Ca2SnS4 (Pnma); r2SCAN+rVV10; ΔHf -1.62 eV per atom
KSr2SbTe4 (R-3m); r2SCAN+rVV10; ΔHf -1.19 eV per atom
Li3Sc3Ni2Sn3 (Imm2); DFT (r2SCAN); ΔHf -0.53 eV per atom
Cs4MoO5 (C2); DFT (r2SCAN); ΔHf -1.98 eV per atom
ordered W0.5Mo0.5S1.5Se0.5 (Cm), isolated sheet, 1L; DFT (PBEsol) (remark: doubtful: it includes the strain energy of another functional's geometry); ΔHf -0.87 eV per atom
LiScSe2 (P2/m); r2SCAN+rVV10; ΔHf -1.81 eV per atom
Y2Mg2S5 (Cmcm); r2SCAN+rVV10; ΔHf -2.07 eV per atom
CdBeF4 (I4_1/a); DFT (r2SCAN); ΔHf -3.00 eV per atom
BeZrN2 (P3m1); DFT (r2SCAN); ΔHf -1.37 eV per atom
Cs2TeI2Cl4 (P-1); r2SCAN+rVV10; ΔHf -1.35 eV per atom
NaLi2PdH3 (P4/mmm); DFT (PBEsol); ΔHf -0.37 eV per atom
KCaNi2H6 (Fm-3m); DFT (r2SCAN); ΔHf -0.31 eV per atom